DFT results

With PET-OMAD-S (machine-learned potential), we obtain for Ti5Si (R32) a unit cell volume (hexagonal axes) of 282.8 Å³ and a number of formula units Z of 3.
With DFT (r2SCAN), we obtain for CdCl2 (R-3m) a unit cell volume (hexagonal axes, Z = 3) of 237.8 Å³ and a volume per atom of 26.42 Å³.
Calculations on Ag4Al3 (Cm) with DFT (r2SCAN) yield a unit cell volume (14 atoms) of 232.5 Å³.
Calculations on In4Ba5Te4S7 (Imm2) with PBE0 yield a unit cell volume (Z = 2) of 1288 Å³ and a volume per atom of 32.19 Å³.
Calculations on AgYTe2 (P-3m1) with DFT-PBEsol yield a unit cell volume (4 atoms) of 108.7 Å³.
With SevenNet-0 (machine-learned potential), we obtain for Bi3YO2S4 (Cm) a unit cell volume (Z = 2) of 428.1 Å³.
With r2SCAN+U, we obtain for RhCrTeO6 (P42nm) a unit cell volume of 192.1 Å³, a number of atoms in the cell of 18 and a volume per atom of 10.67 Å³.
With DFT (r2SCAN), we obtain for CoMn (Pm-3m) a unit cell volume (2 atoms) of 22.94 Å³.
Calculations on NiIrCr (P21/m) with DFT-PBEsol yield a unit cell volume of 71.24 Å³ and a number of formula units Z of 2.
Calculations on GaCo5Mn4 (P4/mmm) with DFT (r2SCAN) yield a unit cell volume of 115.9 Å³ and a number of atoms in the cell of 10.
With HISS, we obtain for SnCd4SiO8 (P2/m) a unit cell volume of 162.0 Å³ and a number of atoms in the cell of 14.
Calculations on Al3IrHf3Si2 (P-62m) with r2SCAN+D3(BJ) yield a unit cell volume (Z = 1) of 146.0 Å³.
Calculations on TiCr2Si6 (C222) with DFT-PBE yield a unit cell volume (Z = 2) of 228.1 Å³.
Calculations on SnMgFr2Te4 (Fddd) with r2SCAN+rVV10 yield a unit cell volume of 2840 Å³ and a number of formula units Z of 8.
Calculations on FrLaO2 (I-42d) with hybrid DFT (HSE06) yield a unit cell volume of 439.2 Å³ and a number of formula units Z of 4.
With DFT-PBEsol, we obtain for strontium titanate (P4mm) a unit cell volume of 59.30 Å³ and a number of formula units Z of 1.
Calculations on strontium mononitride (C2/m) with rev-vdW-DF2 yield a unit cell volume (Z = 8) of 336.6 Å³.
Calculations on Sn3In2Se6 (P-31m) with MACE-MPA-0 (machine-learned potential) yield a unit cell volume of 313.1 Å³ and a number of formula units Z of 1.
Calculations on NiCaAsH (P4/nmm) with DFT (r2SCAN) yield a unit cell volume of 120.2 Å³ and a number of atoms in the cell of 8.
With DFT-PBEsol, we obtain for Sr2MgOsO6 (Fm-3m) a unit cell volume of 486.4 Å³ and a number of formula units Z of 4.
Calculations on SnCdCu2Te2S2 (Fmm2) with r2SCANh yield a unit cell volume of 812.8 Å³, a number of formula units Z of 4 and a volume per atom of 25.40 Å³.
With DFT (r2SCAN), we obtain for Sn3Se2I2 (C2/m) a unit cell volume of 505.8 Å³ and a number of atoms in the cell of 14.
With MACE-MPA-0 (machine-learned potential), we obtain for CdZn4O5 (Cm) a unit cell volume of 264.1 Å³ and a number of atoms in the cell of 20.
With r2SCAN+U, we obtain for Ni5Na4O10 (P-1) a unit cell volume (19 atoms) of 192.8 Å³.
With rVV10, we obtain for MoSeTe (P-3m1) a unit cell volume (Z = 2) of 143.4 Å³.
With revPBE+D3(BJ), we obtain for Mg2CdHgTe4 (Cm) a unit cell volume of 533.0 Å³ and a number of atoms in the cell of 16.
Calculations on SnPdCa2 (P4/mmm) with r2SCAN+SOC yield a unit cell volume (Z = 1) of 98.56 Å³ and a volume per atom of 24.64 Å³.
With r2SCAN+rVV10, we obtain for La2TeBr2 (R-3m) a unit cell volume (hexagonal axes) of 514.2 Å³ and a number of formula units Z of 3.
With hybrid DFT (HSE06), we obtain for KLi2AcAs2 (C2/m) a unit cell volume (Z = 2) of 311.0 Å³ and a volume per atom of 25.92 Å³.
Calculations on rock-salt sodium bromide (Fm-3m) with MACE-MPA-0+D3(BJ) (machine-learned potential) yield a unit cell volume of 206.0 Å³ and a number of formula units Z of 4.
Calculations on ZnRhIr2 (Pmm2) with DFT-PBEsol yield a unit cell volume of 54.91 Å³ and a number of formula units Z of 1.
Calculations on TiHfV2N4 (P3m1) with TPSS yield a unit cell volume (8 atoms) of 91.68 Å³.